Simulation summary

When triclinic Li4CoO4 [P-1] is calculated with DFT-r2SCAN, the unit-cell volume (Z = 2) is 175.3 Å³.

When tetragonal Cu2Ge3As4 [I-4m2] is calculated with DFT-r2SCAN, the volume of the unit cell is 770.8 Å³ and the number of formula units Z is 4.